galena (PbS) was studied in MS2, where its cell volume V equals 210.3 Å³ and its number of atoms in the cell equals 8.
tetragonal HfNi4P2 [P4_2/mnm, No. 136] was studied in r²SCAN, where its cell volume V (Z = 2) equals 166.7 Å³.